Simulation summary

crystal, symmetry, system, functional, Seebeck coefficient with 10¹⁹ holes per cm³ at 300 K by AMSET [μV/K]
Ge₂SbP₃, "Pnma, orthorhombic", "temperature: 300, bands: hse06, carriers: holes, doping: 19", "AMSET without the carriers' screening of phonons (r2SCAN's bands fitted to HSE06's, with spin-orbit coupling)", 361